Calculated properties

rhombohedral Be₂H₄BNO₃F₂ in R3, neutral B on the Be site (B_Be) (site 1 of 2), pure-element reservoirs, 52-atom supercell; rVV10; formation energy E_f 5.06 eV
Cu2CdSiSe4 in Pmn21; r²SCAN; principal component of the electric field gradient at the silicon site 0.20 ×10²¹ V/m²; EFG asymmetry (Si) 0.67